Simulation summary

r2SCAN with HSE06 band edges gives a Si-for-Sb substitution in Ba$_3$O$_9$Sb$_2$Sr (#2) (site 2i at 0.36 0.69 0.16) an unpaired-spin count for q = +1 of 0.00, an unpaired-spin count for q = 0 of 1 and an unpaired-spin count for q = -1 of 0.00.
r2SCAN with HSE06 band edges gives the Sr vacancy in Aurivillius-phase Bi$_2$Nb$_2$O$_9$Sr (#36) (remark: further charges may be stable) an unpaired-spin count for q = +3 of 1, an unpaired-spin count for q = +2 of 0.00 and an unpaired-spin count for q = -2 of 0.00.
r2SCAN+rVV10 with HSE06 band edges predicts that the W vacancy in MoS$_2$Se$_2$W (#187) (remark: further charges may be stable) has an unpaired-spin count for q = -1 of 1.
r2SCAN with HSE06 band edges gives Cd vacancy in CdZnGe2P4 (I-4) an unpaired-spin count for q = +1 of 1, an unpaired-spin count for q = 0 of 0.00 and an unpaired-spin count for q = -2 of 0.00.
r2SCAN with HSE06 band edges gives a C-for-O substitution in kappa-Al$_2$O$_3$ (site 4a at 0.02 0.82 0.13) an unpaired-spin count for q = -2 of 0.00.
r2SCAN with HSE06 band edges predicts that a native N interstitial in Ca$_2$N$_2$Zn (#139) has an unpaired-spin count for q = +1 of 0.00, an unpaired-spin count for q = 0 of 1 and an unpaired-spin count for q = -1 of 0.00.
r2SCAN with HSE06 band edges gives N on O's site in brannerite-type ZnV2O6 (C2/m) (site 4i at 0.35 0 0.89) an unpaired-spin count for q = +3 of 0.00, an unpaired-spin count for q = +2 of 1, an unpaired-spin count for q = +1 of 0.00 and an unpaired-spin count for q = -1 of 0.00.
r2SCAN with HSE06 band edges gives the Ti vacancy in O$_{15}$Pb$_5$Ti$_4$Zr (#35) (site 4e at 0 0.3 0.45) (remark: further charges may be stable) an unpaired-spin count for q = +1 of 1, an unpaired-spin count for q = 0 of 0.00 and an unpaired-spin count for q = -4 of 0.00.
r2SCAN with HSE06 band edges predicts that an As-for-Si substitution in β-B$_3$Si (site 8i at 0.23 0.25 0.56) has an unpaired-spin count for q = +1 of 0.00 and an unpaired-spin count for q = 0 of 1.
r2SCAN+rVV10 with HSE06 band edges gives a Ta-for-Ti substitution in Br$_9$RbTi$_2$ (#13) an unpaired-spin count for q = +1 of 0.00 and an unpaired-spin count for q = 0 of 1.
r2SCAN with HSE06 band edges gives a native O interstitial in ordered Mg$_{0.5}$Cd$_{0.5}$O (#8) an unpaired-spin count for q = +1 of 1 and an unpaired-spin count for q = 0 of 0.00.
r2SCAN+rVV10 with HSE06 band edges gives a Sb-on-Al antisite in Al$_2$BiSb (#122) an unpaired-spin count for q = +2 of 0.00, an unpaired-spin count for q = +1 of 1, an unpaired-spin count for q = 0 of 0.00 and an unpaired-spin count for q = -1 of 1.